orthorhombic Zr2Ga3 [No. 43] by r2SCAN meta-GGA → superconducting temperature at other mu star (0.10) 0.40 K, superconducting temperature at other mu star (0.16) 0.00 K
HfPdGa [P-62c] by r2SCAN meta-GGA → superconducting temperature at other mu star (0.10) 1.7 K, superconducting temperature at other mu star (0.16) 0.65 K
MgZn2-type ScRe2 by PBEsol with spin–orbit coupling → superconducting temperature at other mu star (0.10) 2.6 K, superconducting temperature at other mu star (0.16) 0.83 K
Zr2CSb [P63/mmc] by PBEsol with spin–orbit coupling → superconducting temperature at other mu star (0.10) 2.1 K, superconducting temperature at other mu star (0.16) 0.64 K